## Ta2NbN3 in P-6m2
MACE-MPA-0 (machine-learned potential) results
unit-cell volume: 65.37 Å³
number of atoms in the cell: 6
volume per atom: 10.90 Å³

## ErCl3 in Pnma
DFT (r2SCAN) results
unit cell volume: 389.9 Å³
number of atoms in the cell: 16
volume per atom: 24.37 Å³

## FeTa2S6 in P-3
DFT (r2SCAN) results
unit cell volume (Z = 1): 147.6 Å³
volume per atom: 16.40 Å³

## V3Ag in Pm-3n
hybrid DFT (HSE06) results
remark: doubtful
cell volume: 113.5 Å³
number of atoms in the cell: 8